Q: What does r2SCAN give for Ta4NbMo2 in Cmmm?
A: The Mo–neighbour distance averaged over the 4 closest atoms is 2.580 Å.